Formula & Symmetry & Theory & Result \\
\hline
monoclinic Hf₂TiMoSi₂ & P2₁/m & MACE-MPA-0 (machine-learned potential) & volume of the unit cell (Z = 2) 200.8 Å³ \\
triclinic LiBa₂Mg₂Al₅N₈ & P-1 & HSE & volume of the unit cell 445.3 Å³; number of atoms in the cell 36; volume per atom 12.37 Å³ \\